Simulation summary

W4Ni2Rh3Ir7 (No. 115)
functional: r2SCAN
bulk modulus: 337 GPa

Ca2Cu4AlSi3 (No. 115)
functional: r2SCAN
wavelength (dip in reflectance): 460 nm
reflectance (dip in reflectance): 39 %

TlV3O6(SeO3)2 (No. 173), at 300 kelvin
functional: r²SCAN+rVV10
median speed (heat carriers): 1.5 km/s

Ca2RhGa3 (No. 194)
functional: r2SCAN
unscreened plasma energy of free electrons: 4.01 eV
least unscreened plasma energy over polarisations: 3.41 eV
lowest plasmon: 13.54 eV
sunlight absorbed by an opaque piece: 43 %
daylight through a 10 nm film: 22 %
width of hyperbolic range: 0.00 eV

Rb2Cu2TiS4 (No. 132), H interstitial defect
functional: r²SCAN with HSE06 band edges
remark: further charges may be stable
emission width at 300 K (hole capture at charge -1): 0.43 eV

CaPt2(10-10) (No. 194), 9.3 Å thin film
functional: r2SCAN
calculated band gap: 0.00 eV

In3Se2S2 (No. 12)
functional: r²SCAN+rVV10
permittivity at 633 nm (ε1): 5.2
permittivity at 633 nm (ε2): 1.4

(NH4)2VO(P2O7) (No. 100)
functional: HSE06
calculated least direct gap: 4.35 eV